We ran DFT (PBE) on cubic EuPtSi (space group P2$_1$3) and found that its crystallographic density D$_x$ is 9.33 g/cm³, its energy above the lowest-energy combination of other phases is -105 meV per atom, its E$_{coh}$ is 5.06 eV atom⁻¹ and its DOS(E$_F$) is 0.70 per eV per atom. When monoclinic Rb$_3$Pd$_2$Sc$_3$Se$_{10}$ (space group Cm) is calculated with r²SCAN+rVV10, the crystallographic density D$_x$ is 4.53 g/cm³, the energy above the lowest-energy combination of other phases is 44 meV per atom and the E$_{coh}$ is 4.14 eV atom⁻¹. We ran DFT (r2SCAN) on monoclinic K$_8$Sb$_2$O$_9$ (space group C2/m) and found that its crystallographic density D$_x$ is 3.02 g/cm³ and its E$_{coh}$ is 3.60 eV atom⁻¹. When tetragonal NaPtH (space group P4/mmm) is calculated with DFT (r2SCAN), the crystallographic density D$_x$ is 9.51 g/cm³, the energy above the lowest-energy combination of other phases is 234 meV per atom, the E$_{coh}$ is 3.22 eV atom⁻¹ and the DOS(E$_F$) is 0.21 per eV per atom. When LiGe2 (space group Cmcm) is calculated with DFT (r2SCAN), the crystallographic density D$_x$ is 4.94 g/cm³, the energy above the lowest-energy combination of other phases is 201 meV per atom, the E$_{coh}$ is 3.11 eV atom⁻¹ and the DOS(E$_F$) is 0.28 per eV per atom. We ran r²SCAN+U on monoclinic MnGaF$_5$ (space group C2/c) and found that its crystallographic density D$_x$ is 4.08 g/cm³ and its energy above the lowest-energy combination of other phases is 10 meV per atom. In experiments on MnGaF5 (α, MnCrF5 type, Cmmm), the density is 4.09 g/cm³ (297 K). When hexagonal ordered Sc$_{0.75}$Ga$_{0.25}$N (space group P-6m2) is calculated with DFT (PBE), the crystallographic density D$_x$ is 4.159 g/cm³, the average nearest-neighbor distance is 2.113 Å, the lattice parameter a is 3.660 Å, the unit-cell parameter c is 8.968 Å and the mean bond length between the Sc site and its 4 nearest neighbours is 2.139 Å. When CaScNb2N4 (space group P-3m1) is calculated with DFT (r2SCAN), the crystallographic density D$_x$ is 5.95 g/cm³, the energy above the lowest-energy combination of other phases is 23 meV per atom, the E$_{coh}$ is 6.37 eV atom⁻¹ and the DOS(E$_F$) is 0.37 per eV per atom. When orthorhombic FeS (space group Imm2) is calculated with r²SCAN+rVV10, the crystallographic density D$_x$ is 4.98 g/cm³, the E$_{coh}$ is 4.46 eV atom⁻¹ and the DOS(E$_F$) is 0.23 per eV per atom. As measured, FeS (phase not stated) has a cohesive energy of 792 kJ/mol (heats of formation). As measured, FeS (troilite, P-62c) has a density of 4.83 g/cm³ (at STP). When elpasolite (K$_2$NaAlF$_6$) is calculated with DFT (r2SCAN), the crystallographic density D$_x$ is 3.05 g/cm³, the energy above the lowest-energy combination of other phases is -47 meV per atom and the E$_{coh}$ is 4.64 eV atom⁻¹. Experimentally, K2NaAlF6 (Fm-3m) has a density of 3.002 g/cm³ (elpasolite, calculated from X-ray cell). When BaLaCuO4 (space group I4mm) is calculated with DFT (r2SCAN), the crystallographic density D$_x$ is 6.83 g/cm³, the energy above the lowest-energy combination of other phases is 21 meV per atom and the E$_{coh}$ is 5.46 eV atom⁻¹. When Ca2SnI6 (space group R-3) is calculated with r²SCAN+rVV10, the crystallographic density D$_x$ is 4.38 g/cm³, the energy above the lowest-energy combination of other phases is -1 meV per atom and the E$_{coh}$ is 3.25 eV atom⁻¹. When orthorhombic K$_2$Ga$_2$GeAs$_4$ (space group Ibam) is calculated with DFT (r2SCAN), the crystallographic density D$_x$ is 4.06 g/cm³, the energy above the lowest-energy combination of other phases is 32 meV per atom and the E$_{coh}$ is 2.99 eV atom⁻¹. We ran DFT (PBE) on ThSbAs (space group P4/nmm) and found that its crystallographic density D$_x$ is 8.89 g/cm³, its energy above the lowest-energy combination of other phases is -14 meV per atom, its E$_{coh}$ is 4.97 eV atom⁻¹ and its DOS(E$_F$) is 0.358 per eV per atom. We ran DFT (PBEsol) on orthorhombic ZnAl$_2$Te$_4$ (space group Pmn2$_1$) and found that its crystallographic density D$_x$ is 5.00 g/cm³. In the lab, ZnAl2Te4 (defect chalcopyrite (uncertain), I-4) shows a density of 4.95 g/cm³. We ran r²SCAN+U on monoclinic KCo$_4$O$_5$ (space group C2/m) and found that its crystallographic density D$_x$ is 5.51 g/cm³.